Computed values

Calculations on NaLiBa2B12Se2 [C2/m] with DFT (r2SCAN) yield a total spin moment of 0.00 μB/formula unit.
With DFT (PBE), we obtain for LaYRu3Ir [P-3m1] a total spin moment of 0.00 μB/formula unit.
Calculations on MnCoSb2As2 [Pm] with DFT (r2SCAN) (remark: another spin order may be lower) yield a total spin moment of 2.46 μB/formula unit.
With DFT (PBEsol), we obtain for Pd7Be [R3] a total spin moment of 0.00 μB/formula unit.
Calculations on Mn₄FeGe₃N₈ [P4̄] with DFT (r2SCAN) yield a total spin moment of 4.0 μB/formula unit.
Calculations on Ru₆CoRh [Pm3̄] with DFT (PBEsol) (remark: doubtful; another spin order may be lower) yield a total spin moment of 0.64 μB/formula unit.
With r2SCAN+rVV10, we obtain for CaMgTe2O8 [P2/c] a total spin moment of 0.00 μB/formula unit.
Calculations on Sc5Co4Ni [P4/mmm] with PBEsol+SOC yield a total spin moment of 1.03 μB/formula unit.
Calculations on FeCo₂Pt₃ [P4/mmm] with DFT (PBEsol) (remark: another spin order may be lower) yield a total spin moment of 7.57 μB/formula unit.
With DFT (r2SCAN), we obtain for LaGe₃ [R3̄m] a total spin moment of 0.00 μB/formula unit.
Calculations on Fe₄BiAs [Imma] with PBEsol+SOC (remark: another spin order may be lower) yield a total spin moment of 10.01 μB/formula unit.
With DFT (r2SCAN), we obtain for InGaS2 [R3m] a total spin moment of 0.00 μB/formula unit.
With DFT (PBEsol), we obtain for ScGaO₃ [C2/m] a total spin moment of 0.00 μB/formula unit.
Calculations on ytterbium thioaluminate [Cccm] with DFT (r2SCAN) yield a total spin moment of 0.00 μB/formula unit.
Calculations on Ti2BeP [Pmn21] with DFT (r2SCAN) yield a total spin moment of 0.00 μB/formula unit.
With r2SCAN+rVV10, we obtain for Ca₂BiI [P6₃/mmc] a total spin moment of 0.00 μB/formula unit.